compound  space group  case  method  mobility of holes at 300 K by AMSET [cm²/(V s)]  mobility of holes at 300 K by AMSET along the second-best axis [cm²/(V s)]  share of polar phonons in the pure crystal's scattering of holes at 300 K [%]  rate at which polar phonons scatter holes in the pure crystal at 300 K [per ps]  mobility with 10¹⁹ holes per cm³ at 300 K by AMSET [cm²/(V s)]  conductivity with 10¹⁹ holes per cm³ at 300 K by AMSET [S/cm]
Au3Bi2PbPt2Sc5Sn2  Imm2, No. 44  temperature: 300, bands: hse06, carriers: holes, doping: 19  AMSET without the carriers' screening of phonons (r2SCAN's bands fitted to HSE06's, with spin-orbit coupling)  832  813  90  5.1  385  617